We ran r2SCAN on GaMnRu2 (#123) and found that its mean interband ε2 from 800 to 2500 nm is 35.
We ran r2SCAN + spin-orbit coupling on ScCrRh4In2 (P4/mmm) and found that its magnetic anisotropy constant is 0.40 MJ/m³ and its magnetic anisotropy energy is 0.32 meV per magnetic atom.
When RaRu2As2 (I4/mmm) is calculated with HSE06, the calculated band gap is 0.00 eV.
We ran r2SCAN on Mo13V6N20 (#147) and found that its density is 8.11 g/cm³, its energy above competing phases is 14 meV/atom, its cohesive energy is 5.85 eV/atom and its states at Fermi level is 0.25 per eV per atom.
When AgTe2 (Pa-3) is calculated with TASK, the calculated band gap is 0.00 eV.
We ran r2SCAN on BiRh3La (#74) and found that its colour CIELAB (L*) is 79, its colour CIELAB (a*) is 1, its colour CIELAB (b*) is 5 and its colour CIELAB (C*) is 5.
When palladium replacing silicon in glassy Si3N4 (average over sites) is calculated with HSE06 (remark: this method missed its lab check in oxides; a learned potential made the glass; only 1 of 6 sites gave a value), the vertical level above valence band (charge 0 to +1) is 0.17 eV and the vertical level below conduction band (charge 0 to +1) is 3.93 eV.
When Bi2Au6Sr (#71) is calculated with r2SCAN, the mean Bader charge (Sr) is 1.50 e, the mean Bader charge (Au) is -0.46 e and the mean Bader charge (Bi) is 0.63 e.
We ran r2SCAN+rVV10 with HSE06 band edges on R-3m LiPb(11-20) on I4/mmm Li2CN2(101) (remark: this method failed a lab check: a barrier's change between two metals on one substrate) and found that its electron barrier is 2.19 eV and its hole barrier is 2.73 eV.
We ran DD-RSH-CAM on interstitial lithium in ε-MoO3 (remark: further charges may be stable) and found that its zero phonon line (hole capture at charge 0) is 3.64 eV, its relaxation energy (hole capture at charge 0) is 1.07 eV, its emission peak if radiative (hole capture at charge 0) is 2.57 eV and its emission width at 300 K (hole capture at charge 0) is 0.73 eV.
We ran G₀W₀@r2SCAN on T2-MgAl2C2 (P-3m1) and found that its calculated excess of the least direct gap over the band gap by G0W0, before the exciton is 1.34 eV.
We ran r2SCAN on RhMn3Se6 (#146) and found that its net magnetic moment is 1.20 μB/atom.
When C10H16BrN2S4Sb (#2) is calculated with r2SCAN+rVV10 shifted to the HSE06 gap, the refractive index at 589 nm (at 38° from a) is 1.95, the refractive index at 589 nm (at 16° from c) is 2.06 and the refractive index at 589 nm (at 31° from b) is 2.17.
We ran r2SCAN on Ag7Se3F (#8) and found that its states at the Fermi level per eV per atom of its element (Ag 4d) is 0.047, its states at the Fermi level per eV per atom of its element (Se 4p) is 0.29 and its states at the Fermi level per eV per atom of its element (F 2p) is 0.017.
We ran r2SCAN on Rh2Na2GeS6 (#12) and found that its electron density of states mass is 2.4 m_e, its effective density of conduction states at 300 K is 9.3e+19 per cm³, its distance to the next conduction band is 0.20 eV, its hole mass is 2.1 m_e, its hole density of states mass is 3.5 m_e and its effective density of valence states at 300 K is 1.6e+20 per cm³.
When Zn6CaGe2 (#123) is calculated with r2SCAN, the mean Bader charge (Ca) is 1.40 e, the mean Bader charge (Zn) is 0.05 e and the mean Bader charge (Ge) is -0.85 e.
We ran r2SCAN+rVV10 on PtCs5Sb2 (#166) and found that its magnetisation is 0.033 T and its spin polarisation at Fermi level is -88 %.
When Zn5Cu12Sr2 (#166) is calculated with r2SCAN, the volume is 14.8 Å³/atom.
We ran r2SCAN on Au9Mg2 (#12) and found that its shear modulus is 32.7 GPa, its Young's modulus is 90.7 GPa, its Poisson ratio is 0.39, its density is 15.8 g/cm³, its hydrostatic bulk modulus is 135 GPa and its universal anisotropy index is 0.58.
We ran r2SCAN with HSE06 band edges on chlorine replacing oxygen in Nd4Na5Si4O16F (#82) (Wyckoff site 8g, x = 0.11, y = 0.38, z = 0.03) and found that its zero phonon line (hole capture at charge -1) is 4.91 eV, its relaxation energy (hole capture at charge -1) is 1.54 eV, its mean phonon energy (hole capture at charge -1) is 69 meV, its lower bound on the Huang Rhys factor (hole capture at charge -1) is 22.5, its classical barrier to nonradiative capture (hole capture at charge -1) is 1.85 eV and its emission peak if radiative (hole capture at charge -1) is 3.37 eV.
We ran r2SCAN on AlCu2Se2S (#9) and found that its elastic constant (C46) is -8.6 GPa.
When TaAg3F8 (#15) is calculated with r2SCAN, the formation energy is -2.38 eV/atom.
We ran r2SCAN+rVV10 on C7H3AsF8N4S3 (#2) and found that its mean Bader charge (C) is 0.36 e, its mean Bader charge (H) is 0.11 e, its mean Bader charge (As) is 3.26 e, its mean Bader charge (N) is -1.52 e, its mean Bader charge (S) is 1.86 e and its mean Bader charge (F) is -0.70 e.
When MnHgTl2Cl6 (#12) is calculated with r2SCAN+U+rVV10, the hole mass (along b) is 0.44 m_e and the hole mass (along c) is 0.54 m_e.
When magnesium replacing gallium in NbGaO4 (#12) is calculated with r2SCAN with HSE06 band edges, the zero phonon line (electron capture at charge 0) is 4.25 eV, the relaxation energy (electron capture at charge 0) is 1.23 eV, the mean phonon energy (electron capture at charge 0) is 69 meV, the lower bound on the Huang Rhys factor (electron capture at charge 0) is 17.9, the classical barrier to nonradiative capture (electron capture at charge 0) is 1.84 eV and the emission peak if radiative (electron capture at charge 0) is 3.01 eV.
When AlPt5Pd2 (#139) is calculated with r2SCAN, the quadrupole coupling size (Al) is 2.03 MHz and the highest NQR line (Al) is 0.610 MHz.
We ran r2SCAN on Cu2Sr3O4 (#63) and found that its volume is 15.0 Å³/atom.
We ran r2SCAN on InHo3S6 (#58) and found that its distance to the next valence band is 0.00 eV.
We ran r2SCAN on Ag2CuSc8 (#12) and found that its elastic constant (C46) is 1.7 GPa.
We ran r2SCAN on Pd2CoSe2 (#72) and found that its electrons per atom (filled shells, Co 3d) is 7.9, its band centre from the Fermi level (filled shells, Co 3d) is -2.17 eV, its electrons per atom (filled shells, Pd 4d) is 9.2, its band centre from the Fermi level (filled shells, Pd 4d) is -2.97 eV, its electrons per atom (filled shells, Se 4p) is 4.3 and its band centre from the Fermi level (filled shells, Se 4p) is -5.00 eV.
We ran r2SCAN+U on PdCuAc2O6 (#14) and found that its net magnetic moment is 0.00 μB/atom.
We ran r2SCAN on AlGa4Mg2Ba (#166) and found that its interband ε2 (0.5 eV) is 106, its interband ε2 (0.75 eV) is 100, its interband ε2 (1 eV) is 54, its interband ε2 (1.25 eV) is 31, its interband ε2 (1.5 eV) is 31 and its interband ε2 (2 eV) is 23.